{"formula": "Rb3Cd2SbO6", "sg": "No. 12", "xc": "r²SCAN", "energy above hull [meV/atom]": 6, "cohesive energy [eV/atom]": 3.54, "density [g/cm³]": 6.15, "formation energy with spin-orbit coupling [eV/atom]": -1.539}
{"formula": "Pr2Pd2O7", "sg": "No. 227", "xc": "r²SCAN", "remark": "4f levels left out", "energy above hull [meV/atom]": 0.0, "density [g/cm³]": 7.06}
{"formula": "Na2Fe3F8", "sg": "No. 12", "xc": "r²SCAN+U", "energy above hull [meV/atom]": 33, "density [g/cm³]": 3.44}
{"formula": "C20H18I2N2O6Pd", "sg": "No. 2", "xc": "r²SCAN+rVV10", "energy above hull [meV/atom]": 264, "cohesive energy [eV/atom]": 4.93, "density [g/cm³]": 2.17, "formation energy with spin-orbit coupling [eV/atom]": -0.229}